Calculated properties

With r2SCAN with the coupling to phonons, we obtain for TiNb2B (space group Cmcm, No. 63) (spin-orbit: if heavy) a Sommerfeld coefficient γ (r2SCAN, SOC-corrected where applicable) of 18.96 mJ/(mol K²).